First-principles data

PBEsol+DMFT run on Co4TaGe6 [I-42m] finished: linear specific heat coefficient γ = 20.57 mJ/(mol K²)
PBEsol+DMFT run on Au4Mo [R-3m] finished: linear specific heat coefficient γ = 7.585 mJ/(mol K²)